DFT results

With r²SCAN, we obtain for ThRu2Si2 (space group #139) an energy above the convex hull of 0.0 meV per atom, a cohesive energy (E_coh) of 6.57 eV per atom, a N(EF) of 0.45 per eV per atom, an unrenormalised electronic heat capacity coefficient of 5.30 mJ/(mol K²), a calculated density of 9.44 g/cm³ and a heat of formation with spin-orbit effects included of -0.997 eV per atom. With r²SCAN, we obtain for Mg3CuAl3Si2 (space group #189) an energy above the convex hull of 36 meV per atom, a cohesive energy (E_coh) of 3.37 eV per atom, a N(EF) of 0.29 per eV per atom, an unrenormalised electronic heat capacity coefficient of 6.21 mJ/(mol K²) and a calculated density of 3.00 g/cm³. Calculations on V2FeGa (space group #40) with r²SCAN yield an energy above the convex hull of 51 meV per atom, a cohesive energy (E_coh) of 4.39 eV per atom, a N(EF) of 0.48 per eV per atom, an unrenormalised electronic heat capacity coefficient of 4.48 mJ/(mol K²) and a calculated density of 7.35 g/cm³. Calculations on HfMn2Ni9 (space group P4/mmm) with r²SCAN yield an energy above the convex hull of 33 meV per atom, a cohesive energy (E_coh) of 4.83 eV per atom, a N(EF) of 0.54 per eV per atom, an unrenormalised electronic heat capacity coefficient of 15.2 mJ/(mol K²), a calculated density of 9.66 g/cm³ and a heat of formation with spin-orbit effects included of -0.270 eV per atom. With r²SCAN, we obtain for FeRh2Ir5 (space group #139) an energy above the convex hull of 22 meV per atom, a cohesive energy (E_coh) of 6.45 eV per atom, a N(EF) of 0.87 per eV per atom, an unrenormalised electronic heat capacity coefficient of 16.48 mJ/(mol K²), a calculated density of 18.31 g/cm³ and a heat of formation with spin-orbit effects included of -0.064 eV per atom. Calculations on Mg2Pt4Cu2B (space group #139) with r²SCAN yield an energy above the convex hull of 0.0 meV per atom, a cohesive energy (E_coh) of 5.06 eV per atom, a N(EF) of 0.22 per eV per atom, an unrenormalised electronic heat capacity coefficient of 4.68 mJ/(mol K²), a calculated density of 12.83 g/cm³ and a heat of formation with spin-orbit effects included of -0.578 eV per atom. With r²SCAN, we obtain for TiMo3As4 (space group Pm) an energy above the convex hull of 26 meV per atom, a cohesive energy (E_coh) of 4.60 eV per atom, a N(EF) of 0.61 per eV per atom, an unrenormalised electronic heat capacity coefficient of 11.52 mJ/(mol K²) and a calculated density of 8.00 g/cm³. Calculations on Cu12Sb3AsS16 (space group #38) with r²SCAN yield an energy above the convex hull of 19 meV per atom, a cohesive energy (E_coh) of 3.57 eV per atom, a N(EF) of 0.09 per eV per atom, an unrenormalised electronic heat capacity coefficient of 7.0 mJ/(mol K²), a calculated density of 4.67 g/cm³ and a heat of formation with spin-orbit effects included of -0.300 eV per atom. With r²SCAN, we obtain for TiMoSb4 (space group Cm) an energy above the convex hull of 0.0 meV per atom, a cohesive energy (E_coh) of 3.63 eV per atom, a N(EF) of 0.13 per eV per atom, an unrenormalised electronic heat capacity coefficient of 1.86 mJ/(mol K²), a calculated density of 7.92 g/cm³ and a heat of formation with spin-orbit effects included of -0.216 eV per atom. Calculations on Ba3Pd4Sn4 (space group #71) with r²SCAN yield an energy above the convex hull of 92 meV per atom, a cohesive energy (E_coh) of 3.94 eV per atom, a N(EF) of 0.58 per eV per atom, an unrenormalised electronic heat capacity coefficient of 15.1 mJ/(mol K²), a calculated density of 7.18 g/cm³ and a heat of formation with spin-orbit effects included of -0.701 eV per atom. With r²SCAN, we obtain for Tm5Zr3Ni16As12 (space group P-62m) an energy above the convex hull of 0.0 meV per atom, a N(EF) of 0.49 per eV per atom, an unrenormalised electronic heat capacity coefficient of 41.8 mJ/(mol K²) and a calculated density of 9.16 g/cm³. With r²SCAN, we obtain for Rh2CuSi (space group Fm-3m) an energy above the convex hull of 0.0 meV per atom, a cohesive energy (E_coh) of 5.44 eV per atom, a N(EF) of 0.34 per eV per atom, an unrenormalised electronic heat capacity coefficient of 3.24 mJ/(mol K²) and a calculated density of 9.92 g/cm³. With r2SCAN+rVV10, we obtain for La4As2PS (space group #10) an energy above the convex hull of 7 meV per atom, a cohesive energy (E_coh) of 5.73 eV per atom, a N(EF) of 0.25 per eV per atom, an unrenormalised electronic heat capacity coefficient of 4.72 mJ/(mol K²) and a calculated density of 5.71 g/cm³. With r²SCAN, we obtain for Sc2RhGe2 (space group C2/m) an energy above the convex hull of 24 meV per atom, a cohesive energy (E_coh) of 5.22 eV per atom, a N(EF) of 0.41 per eV per atom, an unrenormalised electronic heat capacity coefficient of 4.90 mJ/(mol K²) and a calculated density of 6.27 g/cm³. Calculations on Ti6PdIn (space group Pm-3) with r²SCAN yield an energy above the convex hull of 24 meV per atom, a cohesive energy (E_coh) of 4.57 eV per atom, a N(EF) of 1.05 per eV per atom, an unrenormalised electronic heat capacity coefficient of 19.84 mJ/(mol K²) and a calculated density of 6.21 g/cm³. With r²SCAN, we obtain for V6AuAl (space group #200) an energy above the convex hull of 39 meV per atom, a cohesive energy (E_coh) of 4.54 eV per atom, a N(EF) of 1.20 per eV per atom, an unrenormalised electronic heat capacity coefficient of 22.64 mJ/(mol K²), a calculated density of 7.71 g/cm³ and a heat of formation with spin-orbit effects included of -0.181 eV per atom. With r²SCAN, we obtain for Tm2CdGe2 (space group #127) an energy above the convex hull of 0.0 meV per atom, a N(EF) of 0.27 per eV per atom, an unrenormalised electronic heat capacity coefficient of 3.15 mJ/(mol K²) and a calculated density of 9.27 g/cm³. Calculations on Sr2Rh2Cd (space group #71) with r²SCAN yield an energy above the convex hull of 0.0 meV per atom, a cohesive energy (E_coh) of 3.44 eV per atom, a N(EF) of 0.56 per eV per atom, an unrenormalised electronic heat capacity coefficient of 6.60 mJ/(mol K²) and a calculated density of 6.82 g/cm³. With r²SCAN, we obtain for Cu17In2 (space group R-3m) an energy above the convex hull of 82 meV per atom, a cohesive energy (E_coh) of 3.67 eV per atom, a N(EF) of 0.32 per eV per atom, an unrenormalised electronic heat capacity coefficient of 14.2 mJ/(mol K²) and a calculated density of 8.85 g/cm³. With r²SCAN, we obtain for CaMg7 (space group #225) an energy above the convex hull of 92 meV per atom, a cohesive energy (E_coh) of 1.71 eV per atom, a N(EF) of 0.55 per eV per atom, an unrenormalised electronic heat capacity coefficient of 10.32 mJ/(mol K²) and a calculated density of 1.74 g/cm³. With r²SCAN, we obtain for In5Ga4Bi2 (space group #12) an energy above the convex hull of 101 meV per atom, a cohesive energy (E_coh) of 2.47 eV per atom, a N(EF) of 0.34 per eV per atom, an unrenormalised electronic heat capacity coefficient of 8.8 mJ/(mol K²), a calculated density of 7.32 g/cm³ and a heat of formation with spin-orbit effects included of 0.071 eV per atom. Calculations on LaYAu2Ga2 (space group #164) with r²SCAN yield an energy above the convex hull of 26 meV per atom, a cohesive energy (E_coh) of 4.32 eV per atom, a N(EF) of 0.44 per eV per atom, an unrenormalised electronic heat capacity coefficient of 6.18 mJ/(mol K²), a calculated density of 9.45 g/cm³ and a heat of formation with spin-orbit effects included of -0.914 eV per atom. Calculations on MoCoP (space group #11) with r²SCAN yield an energy above the convex hull of 13 meV per atom, a cohesive energy (E_coh) of 5.12 eV per atom, a N(EF) of 0.39 per eV per atom, an unrenormalised electronic heat capacity coefficient of 2.79 mJ/(mol K²) and a calculated density of 8.60 g/cm³. Calculations on Cr2Se3 (chromium(III) selenide) (space group #2) with r²SCAN yield an energy above the convex hull of 12 meV per atom, a cohesive energy (E_coh) of 3.73 eV per atom, a N(EF) of 0.15 per eV per atom, an unrenormalised electronic heat capacity coefficient of 1.80 mJ/(mol K²) and a calculated density of 5.56 g/cm³. Measurements on Cr2Se3 (M (monoclinic, I2/m), C2/m) find a density of 5.84 g/cm³ (X-ray density). Measurements on Cr2Se3 (phase not stated) find a cohesive energy of 3.47 eV per atom (heats of formation).